SrCu4Ag in Cmmm by r2SCAN → magnetic moment 0.00 μ_B/atom
Bi3 Cu1 S5 in #12, n-type carriers by HSE06+SOC → Seebeck coefficient S at T = 300 K and doping concentration 1e+18 cm⁻³ -457 μV K⁻¹, Seebeck coefficient S at T = 300 K and doping concentration 1e+19 cm⁻³ -259 μV K⁻¹, Seebeck coefficient S at T = 300 K and doping concentration 1e+20 cm⁻³ -73 μV K⁻¹, Seebeck coefficient S at T = 300 K and doping concentration 1e+21 cm⁻³ -16 μV K⁻¹
CaFeSi2O6 in C2/c by r2SCANh → magnetic moment 0.40 μ_B/atom
Zr3GeO8 (001)/Ge2Sb2Te5 (0001) stack by r2SCAN+rVV10 → separation work 0.338 J/m², minimum interfacial distance 3.23 angstrom
TiCo3Zn2 in Cmmm by r2SCAN → average Ti Bader charge 1.36 e, average Co Bader charge -0.48 e, average Zn Bader charge 0.04 e
Ni1 S4 V2 in #2, Cd_{V}, 1 of 10 replaced by HSE06 → density of states within about 0.4 eV of the Fermi energy 0.216 states/eV per atom
Ag1 Cu1 F6 Ni1 in #163 by r2SCAN+U → F_vib(50 K) 47 meV atom⁻¹, F_vib(100 K) 45 meV atom⁻¹, F_vib(200 K) 32 meV atom⁻¹, F_vib(298 K) 9 meV atom⁻¹, F_vib(600 K) -99 meV atom⁻¹, F_vib(1000 K) -300 meV atom⁻¹
europium(II) orthosilicate in #14 by r2SCAN → E above hull 0.0 meV atom⁻¹, cohesive energy (E_coh) 6.14 eV/atom, density 6.79 g/cm³; vs experimental value: density = 6.67 g/cm³ (monoclinic, single crystal, 293 K)
As2 F14 H2 Hg1 in #2 by r2SCAN+rVV10 → mean Hg Bader volume 16.7 Å³, mean As Bader volume 5.1 Å³, mean H Bader volume 1.0 Å³, mean F Bader volume 13.9 Å³
Cu2 Hf1 S1 Te2 in #12, Te_{S}, defect formation energy minimized over growth conditions by r2SCAN with HSE06 band edges (remark: Its formation energy is below zero at every Fermi level, so either the crystal takes up this defect in bulk, or a competing phase that would limit it isn't listed) → formation energy (charge 0, Fermi level at VBM) -0.19 eV
Cr1 Na4 O8 Sc3 in #166 by r2SCAN+U → largest sphere-integrated spin magnetic moment 2.50 μB
Br4 Fe3 O4 Sb2 in #64 by r2SCAN+U+rVV10 → CB effective mass m_n* within the layers 0.81 m₀, electron DOS mass m_de 2.4 m₀, N_C (300 K) 9.2e+19 cm⁻³, energy offset of the next same-spin conduction band 0.05 eV, m_h 42 m₀, intralayer hole effective mass 36 m₀